Simulation summary

[GFN1-xTB (tight binding)] Nb2Mo2Se7Te (space group P3m1): unit cell volume = 222.3 Å³, number of formula units Z = 1, volume per atom = 18.53 Å³
[DFT (r2SCAN)] CaCoIn5 (space group P4/mmm): unit cell volume (Z = 1) = 158.0 Å³, volume per atom = 22.57 Å³